DFT results

When tetragonal BaO2 (I4/mmm) (temperature: 300) is calculated with Boltzmann equation in the hybrid HSE06, the HSE06 mean relative line width of the phonon modes at 300 K from the Peierls-Boltzmann equation is 28.19 %.